Crystal, Space group, Functional, Cell volume (20 atoms) [Å³]
ScW₈N, P4/nmm, r²SCAN, 301.6